Calculations on Fr2NpI6 (space group Fm-3m) with r2SCAN+U yield a ΔE_f of -1.48 eV atom⁻¹.
With r2SCAN+rVV10, we obtain for Ag₁₅Ga₁₀P₁₃ (space group P3) (without spin polarization) a ΔE_f of -0.23 eV atom⁻¹.
Calculations on BiSbTe (space group Pnma) with r2SCAN+rVV10 yield a ΔE_f of -0.09 eV atom⁻¹.
With DFT (r2SCAN), we obtain for ScCoPdIn (space group F4̄3m) a ΔE_f of -0.57 eV atom⁻¹.
With DFT (r2SCAN), we obtain for HfMoCo₄ (space group F4̄3m) (remark: doubtful: a missing or small moment may come from starting with too little spin, or none) a ΔE_f of 0.06 eV atom⁻¹.
Calculations on LaPd2Zn4 (space group P42/mnm) with DFT (r2SCAN) yield a ΔE_f of -0.59 eV atom⁻¹.
Calculations on Ta5Ru6Pt (space group Immm) with DFT (r2SCAN) yield a ΔE_f of -0.43 eV atom⁻¹.
Calculations on NbTiSi₄ (space group Amm2) with hybrid DFT (HSE06) (remark: doubtful: it includes the strain energy of another functional's geometry) yield a ΔE_f of -0.52 eV atom⁻¹.
With LAK, we obtain for MoAg4 (space group I4/m) (remark: doubtful: it includes the strain energy of another functional's geometry) a ΔE_f of 0.50 eV atom⁻¹.
With r2SCAN+rVV10, we obtain for TlReO2F4 (space group P-421m) a ΔE_f of -2.12 eV atom⁻¹.
With DFT (r2SCAN), we obtain for Sc₈IrCu₂ (space group C2/m) a ΔE_f of -0.36 eV atom⁻¹.
Calculations on AcMnN2 (space group Pmmn) with DFT (r2SCAN) yield a ΔE_f of -1.02 eV atom⁻¹.
Calculations on Mn₃Co₃Si₂ (space group R3m) with DFT (r2SCAN) yield a ΔE_f of -0.41 eV atom⁻¹.
Calculations on Ti₄Ag (space group I4/mmm) with DFT (PBEsol) yield a ΔE_f of -0.02 eV atom⁻¹.
With r2SCAN+rVV10, we obtain for LiMg3InTe5 (space group P1) a ΔE_f of -0.91 eV atom⁻¹.
With r2SCAN+rVV10, we obtain for LaMg₂AsS₅ (space group P1̄) a ΔE_f of -1.47 eV atom⁻¹.